DFT results

[r²SCAN+rVV10 shifted to the HSE06 gap] Ce₃Li₄Se₈ (R3̄m, No. 166): ordinary-ray index of refraction at a wavelength of 589 nm = 3.55, n_c(589 nm) = 2.91
[r2SCAN] RhPO4 (Imma): shear modulus G = 73.0 GPa, elastic modulus (E) = 183 GPa, Poisson ratio (ν) = 0.26, density ρ = 4.48 g/cm3, hydrostatic bulk modulus = 124 GPa, universal anisotropy index (5G_V/G_R + K_V/K_R − 6) = 0.85
[G0W0 from r²SCAN+U with spin-orbit coupling] ZnFeF4 (Cmmm), start: r²SCAN+U: bandgap from single-shot GW on top of r²SCAN+U with SOC = 4.10 eV, CBM spin splitting (G0W0+SOC, r²SCAN+U starting point) = 0.00 eV
[r²SCAN+rVV10] IrMn₂S₆ (P1̄, No. 2): K/μ = 1.72, v_l = 3.90 km s⁻¹, transverse sound velocity = 2.23 km s⁻¹, average acoustic velocity = 2.48 km s⁻¹, T_Debye = 279 K, κ_min = 0.66 W/m-K
[HSE06] CsYBe2F8 (R32): calculated E_gap = 8.88 eV
[r²SCAN+rVV10] Cd₄Cs₅As₂Te₂I₃ (P4/mmm, No. 123): incompressibility = 21 GPa
[r2SCAN] MnGaGe (P4/nmm): volume per atom = 16.2 Å³ per atom
[HSE06] Zn₅TiHf₄(101) slab (P4/mmm, No. 123), film thickness 9.5 Å: calculated E_gap = 0.00 eV
[r²SCAN+rVV10 with HSE06 band edges] NiAl(110)/rock salt-type LiCl(110) interface: electron Schottky barrier = 3.90 eV
[r²SCAN+rVV10] TiP2S6 (R3): average partial charge on titanium by Bader partitioning = 1.86 e, average partial charge on phosphorus by Bader partitioning = 1.27 e, average partial charge on sulfur by Bader partitioning = -0.73 e
[r2SCAN] ScZnInGa (Pmmm): worst-axis resistivity scaling figure of merit ρ_0 × λ = 15.1 ×10⁻¹⁶ Ω m²
[r²SCAN+rVV10] Bi₂Rb₃Cl₉ (P321, No. 150): mean Rb Bader volume = 31.2 Å³, mean Bi Bader volume = 19.9 Å³, mean Cl Bader volume = 35.2 Å³